Calculated properties

Compound, Symmetry, System, Method, Result
C14 LuMg2, -, -, anisotropic Eliashberg theory in PBEsol, superconducting temperature by anisotropic Eliashberg theory 0.1 K
half-Heusler HfIrSb, F-43m, -, DFT (r2SCAN), formation energy -1.04 eV per atom
cubic AgMgPdSn, F-43m, constrained to the LiMgPdSn lattice, DFT (LDA), lowest optical phonon at the zone centre (negative if imaginary) 104.5 cm⁻¹
orthorhombic LiBaCl3, Imma, -, PBE0, computed band gap 6.82 eV
Na2CuSn14As2, F-43m, -, DFT (r2SCAN), volume 34.4 Å³ per atom
monoclinic LiGe2VO6, C2/c, -, r2SCAN+U+rVV10, density 4.68 g/cm³; energy above competing phases 11 meV/atom
1T-Li2MnO2, -, "double counting: following, kelvin: 600", PBEsol+DMFT at 600 K, "magnetic ions' share of the states at the poorer edge of the gap by DMFT, taken as 0 if there is no gap or a wide band sets it 47 %"
cubic Ca3AsCl3, Pm-3m, constrained to the Ca3PCl3 lattice, DFT (LDA), Poisson's ratio (Hill average) 0.245; longitudinal speed of sound in a polycrystal 5.694 km/s; transverse speed of sound in a polycrystal 3.310 km/s; elastic Debye temperature 375.5 K
monoclinic CaHgOCl2, C2/m, -, r2SCAN+rVV10, computed band gap 2.51 eV
monoclinic potassium dithioferrate, C2/c, transition: Néel, r2SCAN linear response, Curie-Weiss temperature by linear response -2307 K; magnon bandwidth by linear response 237 meV; magnon speed by linear response 97.9 km/s
orthorhombic Ho2Ni3B6, Cmmm, -, DFT (LDA), repulsion by spin fluctuations μₛ 0.27
monoclinic tellurium, C2, "Sb_{Te} center (site 2 of 2), +1.5% biaxial strain in the (11-20) plane, 1/24 doping", DFT (LDA), substitution energy 0.12 eV